Crystal & Space group & System & Theory & Remark & Result \\
\hline
Gd2B & R-3m & - & HSE & - & average DOS within approximately ±0.2 eV of the Fermi level 0.467 states/eV per atom; spin polarization near the Fermi level -13.73 %; maximum spin magnetic moment on a single atom 7.181 Bohr magnetons \\
ZnBeGe2N4 & I-4, tetragonal & Ge vacancy defect (VGe), crystallographic site 2d, (x, y, z) = (0, 0.5, 0.75) & r2SCAN with HSE06 band edges & further charges may be stable & number of unpaired electrons (q = -2) 2; number of unpaired electrons (q = -3) 1; number of unpaired electrons (q = -4) 0.00 \\
PtGaCrO6 & P4_2nm, tetragonal & - & r²SCAN & - & Pt phonon band center 210 1/cm; Ga phonon band center 224 1/cm; Cr phonon band center 313 1/cm; O phonon band center 492 1/cm \\
K5V3Br12 & P-62m, hexagonal & - & r²SCAN & - & average spin moment per V atom including induced moments 2.66 Bohr magnetons \\
Sc3Co8In & P3m1 & - & r²SCAN & - & ρλ along the worst axis 16.3 ×10⁻¹⁶ Ω m²; transport spin polarization Pt 28 % \\
Ag4(SO4)Te & P2_13, cubic & - & r²SCAN & signs depend on the cell's orientation & d14 -2.8 pC/N \\
YNi4Ag & F-43m & - & r²SCAN & - & magnetization 0.20 T; DOS spin polarization at EF -70 % \\
MnGa2Se2S2 & C2, monoclinic & - & r²SCAN & - & Vzz(S) -10.1 ×10²¹ V/m²; ηQ(S) 0.70; S quadrupolar coupling constant CQ (absolute value) 17.0 MHz; max. NQR freq. (S) 9.16 MHz \\